Simulation summary

PBE run on TiOF2 (P4/mmm) finished: conventional cell volume (4 atoms) = 57.66 Å³, volume per atom = 14.42 Å³
PBEsol run on Sr₂CdS₃ (Immm) finished: conventional cell volume = 291.0 Å³, number of atoms in the cell = 12, volume per atom = 24.25 Å³
r2SCAN run on Fe₃Co₄Zn (P4/mbm) finished: conventional cell volume (32 atoms) = 367.0 Å³
PET-MAD-S 1.6 (machine-learned potential) run on Mo₂WB₂ (P4/mbm) finished: conventional cell volume = 114.7 Å³, number of formula units Z = 2
r2SCAN run on In₅SnSb₃Te (P1) finished: conventional cell volume (10 atoms) = 357.6 Å³
r2SCAN run on MgFe₂Mo₂O₈Cl₂ (C2/m) finished: conventional cell volume (30 atoms) = 491.4 Å³
MACE-MPA-0 (machine-learned potential) run on SrVCoP2 (I-4m2) finished: conventional cell volume (10 atoms) = 179.8 Å³
PET-OMat-S (machine-learned potential) run on SrO (Pm-3m) finished: conventional cell volume = 31.01 Å³, number of formula units Z = 1
r2SCAN+U run on Ca₂MnO₃ (C2/c) finished: conventional cell volume (24 atoms) = 307.4 Å³, volume per atom = 12.81 Å³
r2SCAN run on In₃Al₂N₅ (Imm2) finished: conventional cell volume (20 atoms) = 265.8 Å³
MACE-MPA-0 (machine-learned potential) run on SnGe2 (I-4m2) finished: conventional cell volume (12 atoms) = 323.2 Å³
r2SCAN+U run on FeSbOF₅ (Imma) finished: conventional cell volume (32 atoms) = 610.6 Å³